[r²SCAN] monoclinic Ba1 O8 Te3 (space group C2/c): formation energy from the elements = -1.51 eV atom⁻¹
[HSE06] hexagonal Al3 In2 Rh1 Y3 (space group P-62m) (remark: doubtful: it includes the strain energy of another functional's geometry): formation energy from the elements = -0.79 eV atom⁻¹
[HSE06] orthorhombic Au1 C1 K1 O3 (space group Ibca): calculated band-gap energy = 3.20 eV
[HSE06+SOC] cubic Ag3 P6 Si3 Sn2 (space group I-43m): undoped Seebeck coefficient at 300 K in the density-of-states scattering model = -716 uV/K, undoped Seebeck coefficient at 600 K in the density-of-states scattering model = -262 uV/K, undoped Seebeck coefficient at 900 K in the density-of-states scattering model = -76 uV/K